Simulation summary

Formula	Space group	Functional	Average volume per atom [A^3/atom]
Mg2(PO4)(OH)	Pnma	DFT (r2SCAN)	10.4
La2Pt6GaB	I4mm	DFT (r2SCAN)	18.3
Si7GeSn6	No. 44	GAM	27.0
Mo2SSe2Te	C2/m	r2SCAN+D3(BJ)	21.2
hexagonal elpasolite Cs2NaGaF6	-	DFT (r2SCAN)	16.9
La2Ni4GeP3	No. 115	DFT (r2SCAN)	15.7
rubidium cadmium plutonium selenide RbCdPuSe3	No. 63	r2SCAN+rVV10	30.4
RbCu2Zn2As3	P-4m2	DFT (r2SCAN)	20.9
hafnium gold zinc carbide Hf4AuZnC2	No. 187	DFT (r2SCAN)	16.3
sodium beryllium bromide NaBe6Br13	No. 148	r2SCAN+rVV10	26.3
C12H8AgN2O4	No. 14	r2SCAN+rVV10	9.9
Ba2SnBi2 intermetallic	No. 36	DFT (r2SCAN)	40.6